RPBE run on NiPS3 (space group C2/m) (remark: it relaxed far from the starting structure) finished: unit cell volume (20 atoms) = 496.0 Å³, volume per atom = 24.80 Å³
r²SCAN+rVV10 run on AlMoO3(PO4) (space group R3, rhombohedral) finished: unit cell volume (hexagonal axes) = 3485 Å³, number of formula units Z = 24, volume per atom = 14.52 Å³
r²SCAN+rVV10 run on Ba2CoSn (space group R3m, rhombohedral) finished: unit cell volume (hexagonal axes, 12 atoms) = 491.2 Å³, volume per atom = 40.94 Å³
PET-OMat-S (machine-learned potential) run on Co4PdPt3 (space group Cm) finished: unit cell volume = 215.1 Å³, number of formula units Z = 2
MACE-MPA-0 (machine-learned potential) run on Ta2VFe3 (space group P63/mmc) finished: unit cell volume (Z = 2) = 163.2 Å³, volume per atom = 13.60 Å³
DFT-PBEsol run on orthorhombic perovskite LaGaO3 finished: unit cell volume = 235.3 Å³, number of formula units Z = 4
PBE+U run on Mn3Cu3GaO8 (space group C2/m) finished: unit cell volume = 408.6 Å³, number of atoms in the cell = 30
vdW-DF2 run on NaLuO2 (space group R3m, rhombohedral) finished: unit cell volume (hexagonal axes) = 174.5 Å³, number of atoms in the cell = 12
HISS run on BaAs2N (space group C2/m, monoclinic) finished: unit cell volume (Z = 4) = 365.9 Å³, volume per atom = 22.87 Å³
SOGGA run on MgO2 (space group Pa-3, cubic) finished: unit cell volume = 112.7 Å³, number of atoms in the cell = 12, volume per atom = 9.390 Å³
DFT (LDA) run on rock-salt CaSe finished: unit cell volume = 194.2 Å³, number of formula units Z = 4
revTPSS run on ZrRuTe (space group F-43m, cubic) finished: unit cell volume (Z = 4) = 245.1 Å³
DFT-r2SCAN run on Pt2TiO6 (space group P4_2/mnm, tetragonal) finished: unit cell volume = 193.5 Å³, number of formula units Z = 2
DFT-r2SCAN run on Ga4P2AsSb (space group Amm2) finished: unit cell volume = 366.2 Å³, number of atoms in the cell = 16
r²SCAN+rVV10 run on Na6BiAs (space group P4/nmm) finished: unit cell volume = 391.5 Å³, number of atoms in the cell = 16
DFT-r2SCAN run on MoRh6Ga (space group P4/mmm, tetragonal) finished: unit cell volume (Z = 1) = 111.1 Å³, volume per atom = 13.89 Å³